Simulation summary

PBEsol predicts that Si: silicon with 1 Cu and 2 H added, and 1 Si removed, in charge state −1, structure b56d58 has an energy relative to the starting structure of -1.97 eV. PBEsol gives BN: monolayer hexagonal BN with 2 O added, and 1 B and 2 N removed, structure 288ebc an energy relative to the starting structure of -2.78 eV. PBEsol gives Ru: the Ru(0001) surface with 1 O, 2 Ru and 1 H added, structure 11d5b7 an energy relative to the starting structure of -0.52 eV. DFT (r2SCAN) gives Al2O3: α-Al2O3 with 1 Hf added, and 1 Al and 2 O removed, in charge state +1, structure d2d505 an energy relative to the starting structure of 0.15 eV. PBEsol gives SiC: 4H-SiC with 2 N added and 3 C removed, in charge state +2, structure ab137f an energy relative to the starting structure of -0.21 eV. DFT (r2SCAN) predicts that HfO2: polar orthorhombic HfO2 with 1 O, 1 Y and 2 H added, and 1 Hf removed, in charge state +1, structure d3e246 has an energy relative to the starting structure of -0.34 eV. PBEsol predicts that SiO2: α-quartz with 2 C, 1 N and 1 H added, and 2 Si removed, structure ff522c has an energy relative to the starting structure of -0.35 eV. PBEsol predicts that WSe2: monolayer WSe2 with 3 Si added and 2 Se removed, structure 299c4a has an energy relative to the starting structure of -1.25 eV.